Simulation summary

| Compound | Space group | Functional | Remark | Result |
|---|---|---|---|---|
| Pt₂Ir₃P₂ | P6₃/mmc, No. 194 | r2SCAN+rVV10 | - | conventional cell volume (14 atoms) 212.5 Å³ |
| In6Ga2As4Sb3P | Fmm2 | MACE-MPA-0 (machine-learned potential) | - | conventional cell volume 1921 Å³; number of formula units Z 4; volume per atom 30.02 Å³ |
| Al₅As₃Sb₂ | Imm2, No. 44 | DFT-PBEsol | doubtful: two programs disagree under PBEsol | volume of the conventional unit cell 504.1 Å³; number of formula units Z 2 |
| TiMoH | Cm | DFT (LDA) | - | conventional cell volume (Z = 2) 65.37 Å³ |
| Al₂BaTe₄ | Cccm, No. 66 | hybrid DFT (HSE06) | - | unit cell volume (28 atoms) 1007 Å³ |
| Au₅WTa₂Mg₄ | P4/mmm, No. 123 | DFT-PBEsol | - | unit cell volume 206.6 Å³; number of atoms in the cell 12 |
| cubic perovskite CrTlF₃ | - | MACE-MPA-0 (machine-learned potential) | doubtful: it relaxed to a cell whose proportions differ from the given one's by over 8% | volume of the unit cell 79.67 Å³; number of atoms in the cell 5 |
| Ir₃ScB | Pm-3m, No. 221 | DFT (r2SCAN) | - | conventional cell volume (5 atoms) 69.80 Å³; volume per atom 13.96 Å³ |
| ZrSi₂O₆ | C2, No. 5 | DFT (r2SCAN) | - | unit cell volume 276.8 Å³; number of atoms in the cell 18 |
| LuCs₃BrCl₅ | P1, No. 1 | HISS | - | cell volume V (Z = 1) 388.4 Å³ |
| ZnCaGe | P6₃/mmc, No. 194 | DFT (r2SCAN) | - | cell volume V (6 atoms) 129.7 Å³; volume per atom 21.61 Å³ |
| Ba₂SiAs₄ | I-42d, No. 122 | r2SCAN+rVV10 | - | cell volume V 800.8 Å³; number of formula units Z 4 |
| In₄GaBAl₂Sb₈ | Cm, No. 8 | MACE-MPA-0 (machine-learned potential) | - | conventional cell volume 1005 Å³; number of formula units Z 2 |
| PbAu₂Ac₂ | P4/mbm, No. 127 | DFT (r2SCAN) | - | volume of the unit cell (10 atoms) 298.0 Å³; volume per atom 29.80 Å³ |
| Au₅Rb₄Cs | I4/m, No. 87 | DFT-PBE | - | unit cell volume 929.4 Å³; number of formula units Z 2 |
| α-NaS | P-62m, No. 189 | PET-OMAD-S+D3(BJ) (machine-learned potential) | - | conventional cell volume (12 atoms) 249.9 Å³; volume per atom 20.82 Å³ |
| Fe₃Ta₂Nb | P4/mmm, No. 123 | PET-OMat-S (machine-learned potential) | - | conventional cell volume 86.59 Å³; number of atoms in the cell 6 |
| ZnMg₅Hg₂Cd₂Se₁₀ | Pm, No. 6 | PET-OMAD-S (machine-learned potential) | - | unit cell volume (20 atoms) 533.9 Å³; volume per atom 26.70 Å³ |
| TaAlPb₂O₆ | Fm-3m, No. 225 | hybrid DFT (HSE06) | - | unit-cell volume 481.3 Å³; number of formula units Z 4 |
| Zn₂As₂O₇ | C2/m, No. 12 | DFT-PBE | - | volume of the conventional unit cell (Z = 2) 274.8 Å³ |
| ZrAu₃LiTe₄ | P-43m, No. 215 | r2SCAN+rVV10 | - | unit cell volume (Z = 1) 256.2 Å³ |
| Np₃HgK₄O₁₂ | Im-3m, No. 229 | r2SCAN+U | - | unit cell volume 624.0 Å³; number of atoms in the cell 40 |
| IrNbPb₂O₆ | Fm-3m, No. 225 | DFT-PBEsol | - | unit cell volume 508.3 Å³; number of atoms in the cell 40; volume per atom 12.71 Å³ |
| V₂PaGaO₈ | Cmmm, No. 65 | DFT (r2SCAN) | - | volume of the conventional unit cell 268.1 Å³; number of formula units Z 2 |